First-principles data

Calculations on Ge6SSeTe4 in Cm with DFT (PBEsol) yield a unit cell volume (24 atoms) of 665.0 Å³ and a volume per atom of 27.71 Å³. Calculations on hexagonal Ge2Sb2Te5 in P-3m1 with r2SCAN+rVV10 yield a conventional cell volume of 268.8 Å³ and a number of formula units Z of 1. With r2SCAN meta-GGA, we obtain for Pt5ZnSi in P4/mmm a unit cell volume of 106.1 Å³ and a number of formula units Z of 1. With DFT (PBEsol), we obtain for Zr6IrSb2 in P-62m a cell volume of 191.0 Å³ and a number of atoms in the cell of 9.